First-principles data

| Compound | Symmetry | Method | Result |
|---|---|---|---|
| Rh2CsP2 | No. 139 | r²SCAN | unit-cell volume 223.3 Å³; number of formula units Z 2 |
| In2Bi | P63/mmc | PET-OMAD-S (machine-learned potential) | unit cell volume (Z = 2) 167.6 Å³ |
| vanadium(III) oxyfluoride (VOF) | No. 65 | r2SCAN+rVV10 | volume of the unit cell 129.2 Å³; number of formula units Z 4 |
| 1T-HfTe2 | P-3m1 | rev-vdW-DF2 | cell volume (Z = 1) 92.67 Å³; volume per atom 30.89 Å³ |
| chalcopyrite FeAgSe2 | - | HSEsol | volume of the conventional unit cell 377.6 Å³; number of atoms in the cell 16; volume per atom 23.60 Å³ |
| Sc6CN2 | No. 12 | PBEsol | unit cell volume 288.6 Å³; number of atoms in the cell 18 |
| Mg3PbS4 | No. 160 | MACE-MPA-0 (machine-learned potential) | unit cell volume (hexagonal axes, Z = 3) 624.1 Å³ |
| aluminium trichloride (AlCl3) | No. 12 | PET-MAD (a learned potential that was trained on r2SCAN), at its own relaxed structure and not DFT's | volume of the unit cell 370.6 Å³; number of atoms in the cell 16 |
| KCaHgSb | P-43m | LDA | unit cell volume 446.3 Å³; number of formula units Z 4; volume per atom 27.90 Å³ |
| TiMg2Sc2 | No. 139 | r²SCAN | cell volume 222.9 Å³; number of formula units Z 2 |
| Sr2HgZn2P2O14Te2 | No. 14 | r2SCAN+rVV10 | cell volume V 659.2 Å³; number of atoms in the cell 46 |
| ordered W0.5Mo0.5Ge0.25Si1.75 | No. 6 | MACE-MPA-0 (machine-learned potential) | cell volume 164.6 Å³; number of atoms in the cell 12 |